## chalcopyrite-type BeSiP₂
r2SCAN meta-GGA results
theoretical density: 2.46 g/cm^3
energy relative to competing phases: -153 meV/atom
cohesive energy (E_coh): 4.26 eV/atom

## SrLaIrO₆ [No. 163]
r2SCAN meta-GGA results
number of electrons in occupied 5d states per La atom: 1.1
occupied La 5d band center relative to the Fermi level: -3.28 eV
number of electrons in occupied 4f states per La atom: 0.3
occupied La 4f band center relative to the Fermi level: -2.05 eV
number of electrons in occupied 5d states per Ir atom: 5.8
occupied Ir 5d band center relative to the Fermi level: -5.75 eV